formula, space group, theory, result
Zn₄AuCa₂Ge₃, "P4̄m2, tetragonal", r2SCAN, ρλ along the worst axis 54.0 ×10⁻¹⁶ Ω m²
FeMgF₄, "Cmmm, orthorhombic", r2SCAN+U, m_h* (∥ c) 4.5 mₑ
VAuSrTe₃, "P2₁/m, monoclinic", r2SCAN+rVV10, average volume per atom 27.2 Å3/atom
ZnRu₄Hf₅, "P4/mmm, tetragonal", r2SCAN, ρλ along the worst axis 64.4 ×10⁻¹⁶ Ω m²